Computed values

Ag5F7 (P-1, triclinic) / hybrid DFT (HSE06) / theoretical band gap: 0.78 eV
CaMgAsCl (R-3m) / HSE06+D3 / lowest optical phonon at the zone centre (negative if imaginary): 65.33 cm⁻¹
Sc4AgGaAl2 (R-3m) / DFT (r2SCAN) / bulk modulus: 83 GPa
NaF(001)/Nb(110) interface / r2SCAN+rVV10 (remark: this method failed a lab check: a work of adhesion's change between two substrates) / work of separation: 0.41 J/m² / work of adhesion (at most twice the metal's surface energy): 0.41 J/m² / contact angle: 147 degrees
BeCrRbTe3 (Cmcm, orthorhombic) / r2SCAN+rVV10 / electrons per atom (filled shells, Rb 4p): 6.0 / band centre from the Fermi level (filled shells, Rb 4p): -11.73 eV / electrons per atom (filled shells, Cr 3d): 4.8 / band centre from the Fermi level (filled shells, Cr 3d): -2.14 eV / electrons per atom (filled shells, Te 5s): 1.7 / band centre from the Fermi level (filled shells, Te 5s): -11.01 eV
CdPSe2S (C2/m) / r2SCAN+rVV10 / energy above hull: 1 meV/atom / cohesive energy: 3.13 eV/atom / density: 4.61 g/cm³
Rb2SnBr5Cl (I4mm) / r2SCAN+rVV10 / electron effective mass: 0.37 electron masses
RbTlI2 (P4/mmm) / r2SCAN+rVV10 / energy above hull: 9 meV/atom / cohesive energy: 2.73 eV/atom / density: 5.82 g/cm³ / formation energy with spin-orbit coupling: -1.157 eV/atom
Fe2MgPt9 (P4/mmm, tetragonal) / DFT (r2SCAN) / states at Fermi level with spin-orbit coupling: 0.77 per eV per atom / cohesive energy with spin-orbit coupling: 5.16 eV/atom
AlH6K2Li (R-3m, rhombohedral) / DFT (r2SCAN) / electron Frohlich coupling: 1.53 / electron polaron binding: 163 meV / electron polaron mass: 0.61 m_e / hole Frohlich coupling: 2.10 / hole polaron binding: 226 meV / hole polaron mass: 1.3 m_e
C2CrTi (P63/mmc, hexagonal) / DFT (r2SCAN) / plasma frequency: 0.94 eV / rms Fermi velocity: 2.09 ×10⁵ m/s / resistivity times mean free path: 126 ×10⁻¹⁶ Ω m² / lowest plasma frequency: 0.68 eV / highest plasma frequency: 1.04 eV / resistivity times mean free path along best axis: 106 ×10⁻¹⁶ Ω m²
BiSc3Te2 (I4/mmm) / r2SCAN+rVV10 / nearest neighbours (Sc–Te): 2.94 Å / nearest neighbours (Bi–Sc): 2.95 Å